Computed values

With r2SCAN+U, we obtain for the (010) LiNiPO₄ surface (Cmcm, #63) (alternative termination) (remark: may be polar) a surface energy σ of 2.33 J m-2. With optB88-vdW, we obtain for the (001) surface of Ca2Cu (Pnma) a WF of 3.06 eV.